Simulation summary

Q: What does r²SCAN give for BaSc2(SeO3)4 (space group P-1)?
A: The field gradient Vzz (Ba) is -9.08 ×10²¹ V/m², the field gradient's asymmetry (Ba) is 0.74, the quadrupole coupling size (Ba) is 51.8 MHz and the highest NQR line (Ba) is 28.2 MHz.

Task: estimate the r²SCAN result for AgVZr (space group P4/nmm, no. 129).
Answer: states at the Fermi level per eV per atom of its element (Zr 4d) 0.93, states at the Fermi level per eV per atom of its element (V 3d) 1.17 and states at the Fermi level per eV per atom of its element (Ag 4d) 0.035

Task: estimate the r²SCAN result for LiB6C (space group Amm2).
Answer: electron density of states mass 0.34 m_e, effective density of conduction states at 300 K 5e+18 per cm³, distance to the next conduction band 2.42 eV, hole mass 0.54 m_e, hole density of states mass 0.76 m_e and effective density of valence states at 300 K 1.7e+19 per cm³

Q: What does HSE06+BSE give for C3H12GaN (space group R3m, no. 160) (P = 8 GPa)?
A: The binding energy of the lowest direct exciton is 1.221 eV, the energy of the lowest bright exciton is 5.673 eV and the refractive index at 589 nm with excitons is 1.866.

Task: estimate the r²SCAN result for Pd11SrSi (space group C2/m, no. 12).
Answer: calculated band gap 0.00 eV

Q: What does r²SCAN+rVV10 give for C5H7CdCl2NO2 (space group P2_12_12_1, no. 19)?
A: The mean Bader charge (N) is -0.76 e, the mean Bader charge (H) is 0.27 e, the mean Bader charge (Cd) is 1.27 e, the mean Bader charge (C) is 0.19 e, the mean Bader charge (O) is -0.98 e and the mean Bader charge (Cl) is -0.67 e.

Q: What does r²SCAN give for a GaKCs2OS2(010) slab (space group P2_1/c, no. 14)?
A: The surface energy is 0.28 J/m².

Q: What does r²SCAN give for PtCo4Ti5 (space group P4/mmm, no. 123)?
A: The energy of formation is -0.50 eV per atom.

Q: What does r²SCAN give for YWO4Br (space group C2/m) (remark: elastically unstable)?
A: The density is 5.52 g/cm³.

Task: estimate the r²SCAN result for Cu2SrBaO4 (space group Amm2, no. 38).
Answer: mean phonon frequency (Ba) 118 cm-1, mean phonon frequency (Sr) 125 cm-1, mean phonon frequency (Cu) 220 cm-1 and mean phonon frequency (O) 355 cm-1

Q: What does r²SCAN+rVV10 give for a film of NiSb (10-11) on InGaP2 (001) [zincblende (100)]?
A: The shortest distance across is 2.23 Å and the interface dipole is 0.14 eV.

Q: What does r²SCAN+rVV10 give for Cs8HI4Br3 (space group R-3m, no. 166)?
A: The energy of formation is -1.66 eV per atom.

Q: What does r²SCAN give for W2Ta3Ti2 (space group C2/m, no. 12)?
A: The absorption of a small sphere in water (400 to 700 nm) is 14 μm²/μm³ and the absorption of a small sphere in water (700 to 1350 nm) is 4.7 μm²/μm³.

Task: estimate the GGA-PBEsol result for CdPb2S2Se (space group P3m1, no. 156).
Answer: volume 24.4 Å³ per atom

Task: estimate the r²SCAN+rVV10 result for InYbBa3S6 (space group R-3c, no. 167).
Answer: energy of formation -2.05 eV per atom

Task: estimate the r²SCAN+U result for NiSrP2O7 (space group P2_1/c, no. 14).
Answer: vibrational free energy (50 K) 89 meV/atom, vibrational free energy (100 K) 88 meV/atom, vibrational free energy (200 K) 79 meV/atom, vibrational free energy (298 K) 65 meV/atom, vibrational free energy (600 K) -12 meV/atom and vibrational free energy (1000 K) -166 meV/atom

Q: What does r²SCAN give for Dy2TbK3O6 (space group C2/m, no. 12)?
A: The mean Bader basin volume (K) is 18.5 Å³, the mean Bader basin volume (Tb) is 14.3 Å³, the mean Bader basin volume (Dy) is 13.8 Å³ and the mean Bader basin volume (O) is 15.9 Å³.

Task: estimate the RPA+ on r²SCAN's orbitals result for Sn migration by the interstitial mechanism in SiC (3C, charge +2) (remark: The final single points moved r2SCAN's barrier by +0.29 eV, so it depends on the k-points, or on which electronic state a run finds; In r2SCAN another form that isn't compact lies up to 0.3 eV below the one that the barrier counts from; At the lowest form or the saddle a carrier is only weakly bound, and spreads over much of the supercell; At the highest saddle the closed shell isn't the lowest electronic state; r2SCAN's gap at that k-point is only 0.30 eV in one structure, and the RPA is unsure at small gaps; this method missed its lab check).
Answer: migration barrier (in all three dimensions) 3.85 eV

Q: What does r²SCAN+rVV10 give for a film of ScAl3 (111) on Ti5Si3 (10-10)?
A: The work of separation is 3.22 J/m², the shortest distance across is 2.54 Å and the contact potential is 0.69 eV.

Q: What does r²SCAN+rVV10 give for HgCaF4 (space group P4/mmm, no. 123)?
A: The volume is 13.7 Å³ per atom.

Q: What does r²SCAN + spin-orbit coupling give for electron carriers in In2SrSe2S2 (space group Cccm, no. 66)?
A: The highest power factor over relaxation time (300 K) is 12 ×10¹⁰ W/(m K² s), the highest power factor over relaxation time (600 K) is 28 ×10¹⁰ W/(m K² s) and the highest power factor over relaxation time (900 K) is 42 ×10¹⁰ W/(m K² s).

Task: estimate the r²SCAN result for AgC12N2H8Cl (space group C2, no. 5).
Answer: refractive indices for light polarised (at θ = 27° from z and φ = 0° from x) 1.592, refractive indices for light polarised (along b) 1.916 and refractive indices for light polarised (at θ = 63° from z and φ = 180° from x) 2.116

Task: estimate the r²SCAN result for MoSr3N4 (space group C2/c, no. 15).
Answer: energy above hull 0.0 meV/atom, cohesive energy 4.90 eV/atom and density 4.58 g/cm³

Q: What does r²SCAN give for TmB2C2 (space group P4/mbm, no. 127)?
A: The permittivity at 633 nm (ε1) is 0.99 and the permittivity at 633 nm (ε2) is 6.3.